Calculated properties

With PBE0, we obtain for Ba₃La₄O₉ in R3 a volume of the conventional unit cell (hexagonal axes, Z = 3) of 943.2 Å³.
With GGA-PBEsol, we obtain for CdO₆Sn₂Zn in R32 a conventional cell volume (hexagonal axes, 30 atoms) of 355.6 Å³.
Calculations on AlB2-type B₂Ta in P6/mmm with CHGNet 0.3.0 (machine-learned potential) yield a unit cell volume of 27.86 Å³ and a number of atoms in the cell of 3.
Calculations on Br₆Na₂Te in Fm3̄m with r²SCAN yield a unit cell volume (36 atoms) of 1201 Å³.
Calculations on AlCNbZr in P3̄m1 with LDA yield a cell volume of 123.0 Å³ and a number of formula units Z of 2.
Calculations on Pd6NiGa in P4/mmm with GGA-PBEsol yield a unit cell volume of 111.6 Å³ and a number of atoms in the cell of 8.
Calculations on Ca₂O₆RuTa in P4/mmm with GGA-PBE yield a unit cell volume (10 atoms) of 125.8 Å³.
Calculations on Cu₂HgS₃SeSi in Cm with r²SCAN yield a conventional cell volume (Z = 2) of 319.8 Å³ and a volume per atom of 19.99 Å³.
With r²SCAN, we obtain for MgSe₄Zn₃ in R3m a conventional cell volume (hexagonal axes) of 566.0 Å³, a number of formula units Z of 3 and a volume per atom of 23.58 Å³.
Calculations on Pt3Fe in P4/mmm with GGA-PBE yield a unit-cell volume (4 atoms) of 59.63 Å³ and a volume per atom of 14.91 Å³.
Calculations on CoMnNi₆ in Pmm2 with SevenNet-l3i5 (machine-learned potential) yield a unit cell volume (Z = 1) of 87.63 Å³.
Calculations on Ni₅Ta in F4̄3m with r²SCAN yield a cell volume (24 atoms) of 277.2 Å³ and a volume per atom of 11.55 Å³.
With MACE-MPA-0 (machine-learned potential), we obtain for YGa2 in Cmcm (remark: doubtful: it relaxed to a cell whose proportions differ from the given one's by over 8%) a unit-cell volume (Z = 4) of 257.4 Å³.
With HISS+SOC, we obtain for CF₂Sc₂ in P3̄m1 a volume of the conventional unit cell (5 atoms) of 65.48 Å³ and a volume per atom of 13.10 Å³.
Calculations on Cs₂Hg₃S₈Sn₂ in P1̄ with HSE12s yield a cell volume V of 475.7 Å³ and a number of atoms in the cell of 15.
With SevenNet-0 (machine-learned potential), we obtain for Ca₂O₅Te in C2/c a unit cell volume of 424.6 Å³, a number of formula units Z of 4 and a volume per atom of 13.27 Å³.
Calculations on B₆CP₆Si in R3m with r²SCAN+rVV10 yield a unit-cell volume (hexagonal axes, Z = 3) of 483.0 Å³.
With LDA, we obtain for AlGaN₂ in P3m1 a unit cell volume (4 atoms) of 43.63 Å³.
Calculations on GaLaSe₂ in P2₁/m with PET-OMAD-S (machine-learned potential) yield a unit cell volume of 192.1 Å³, a number of formula units Z of 2 and a volume per atom of 24.02 Å³.
With GGA-PBEsol, we obtain for GeSi7 in Amm2 a volume of the unit cell (16 atoms) of 325.7 Å³.
Calculations on Se₂SnTe₂Zr in C2/m with HSE06+D3(BJ) yield a cell volume V (12 atoms) of 313.8 Å³.
Calculations on Al₄CdGa₄Li₃Ti₄ in Fmm2 with r²SCAN yield a unit cell volume (64 atoms) of 997.7 Å³.
Calculations on MoSSe in P-6m2 with PBE+D3(BJ) yield a volume of the unit cell of 110.7 Å³ and a number of atoms in the cell of 6.
With r²SCAN+rVV10, we obtain for CsIn2SbAs in Pnma a volume of the conventional unit cell (Z = 4) of 638.0 Å³.
Calculations on Pd₃Se in Cmcm with GGA-PBEsol yield a volume of the conventional unit cell (Z = 4) of 254.0 Å³.
With SevenNet-l3i5 (machine-learned potential), we obtain for CsLiO₆Ta₂ in Fm3̄m a volume of the unit cell (40 atoms) of 533.5 Å³ and a volume per atom of 13.34 Å³.
With r²SCAN+U, we obtain for Br₈NpPb₂Rb in P2/m a conventional cell volume of 468.4 Å³ and a number of formula units Z of 1.
Calculations on Sb₂Te₃ in R3̄m with PBE+D3 yield a volume of the unit cell (hexagonal axes, 15 atoms) of 497.9 Å³ and a volume per atom of 33.19 Å³.
With r²SCAN, we obtain for ZrNi4In in F-43m a cell volume V (Z = 4) of 323.0 Å³ and a volume per atom of 13.46 Å³.
Calculations on PTa in P6₃/mmc with PET-MAD-S 1.6 (machine-learned potential) yield a unit cell volume (4 atoms) of 62.43 Å³ and a volume per atom of 15.61 Å³.
Calculations on Li₃PS₄ in Pmn2₁ with HSE06 yield a unit-cell volume (16 atoms) of 315.2 Å³.
With vdW-DF-C09, we obtain for Cs₃Pd₂RbTe₄ in C2 a conventional cell volume (20 atoms) of 721.7 Å³.